DFT results

Calculations on monoclinic AgAu3Br3I (space group Cm, monoclinic) with r2SCAN+SOC yield a unit cell volume of 531.3 Å³ and a number of atoms in the cell of 16.
With DFT-r2SCAN, we obtain for FeNiSb2 (space group Pmma) a unit cell volume of 141.1 Å³ and a number of atoms in the cell of 8.
With SevenNet-0 (machine-learned potential), we obtain for tetragonal Sn2GePb (space group I-42d, tetragonal) a cell volume (Z = 4) of 569.9 Å³.
Calculations on MgCd2SeTe2 (space group Cm) with DFT-PBEsol yield a cell volume (Z = 2) of 380.3 Å³ and a volume per atom of 31.69 Å³.
With MS1, we obtain for orthorhombic PbHg3Te4 (space group Amm2, orthorhombic) a volume of the conventional unit cell of 603.4 Å³ and a number of atoms in the cell of 16.
With DFT-r2SCAN, we obtain for orthorhombic Zr2CoGe (space group Pmn2_1, orthorhombic) a cell volume V of 143.0 Å³ and a number of atoms in the cell of 8.
With AM05, we obtain for tetragonal hafnium titanate (space group P-42_1m, tetragonal) a conventional cell volume (12 atoms) of 136.4 Å³.
Calculations on monoclinic MoSn2Se6 (space group C2/m, monoclinic) with r2SCAN+rVV10 yield a cell volume V of 452.4 Å³ and a number of atoms in the cell of 18.
Calculations on rhombohedral Ir2Ni3 (space group R-3m, rhombohedral) with PET-OMat-S (machine-learned potential) yield a unit cell volume (hexagonal axes, 15 atoms) of 188.8 Å³.
With vdW-DF, we obtain for PtIrAl2 (space group I-4m2) a volume of the conventional unit cell of 120.8 Å³, a number of formula units Z of 2 and a volume per atom of 15.10 Å³.
With PBE+U, we obtain for triclinic Na2Mn5Si4O14 (space group P1, triclinic) a unit cell volume (25 atoms) of 320.8 Å³.
With r2SCAN+D4, we obtain for hexagonal titanium diselenide (space group P6_3/mmc, hexagonal) a conventional cell volume of 136.7 Å³ and a number of formula units Z of 2.
Calculations on monoclinic AgInAl4Se8 (space group C2, monoclinic) with HSEsol yield a unit cell volume (Z = 2) of 697.5 Å³ and a volume per atom of 24.91 Å³.
With HSE06+D3, we obtain for orthorhombic cesium lead iodide dibromide (space group Imma, orthorhombic) a volume of the unit cell (Z = 4) of 835.2 Å³.
With DFT-r2SCAN, we obtain for CeIrSi (space group Pnma) a cell volume (Z = 4) of 226.8 Å³.
With DFT-PBEsol, we obtain for CsRbSn2O3 (space group R-3m) a unit cell volume (hexagonal axes, Z = 3) of 513.5 Å³.
With DFT-PBEsol, we obtain for ZrMoSi (space group I4/mmm) a unit cell volume (12 atoms) of 201.7 Å³.
Calculations on MoS2 (space group P-6m2) with r2SCAN+D4 yield a unit cell volume (3 atoms) of 59.52 Å³.
With r2SCANh+SOC, we obtain for rhombohedral NaAg2YCl6 (space group R-3, rhombohedral) a cell volume (hexagonal axes) of 780.9 Å³ and a number of atoms in the cell of 30.
Calculations on trigonal GaB5N4P2 (space group P3m1, trigonal) with PBE+D3(BJ) yield a cell volume (Z = 1) of 128.0 Å³.
With r2SCANh, we obtain for monoclinic Li4Cu2Se3 (space group C2/m, monoclinic) a volume of the unit cell (18 atoms) of 305.1 Å³.
With DFT (LDA), we obtain for orthorhombic HfZr3Se8 (space group C222, orthorhombic) a unit cell volume of 590.8 Å³ and a number of formula units Z of 2.
With r2SCAN+rVV10, we obtain for Cs2Pd3Te4 (space group Fmmm) a volume of the unit cell (Z = 4) of 1180 Å³.
Calculations on trigonal Pd2AuSn2 (space group P-3m1, trigonal) with WC yield a unit cell volume (5 atoms) of 98.68 Å³.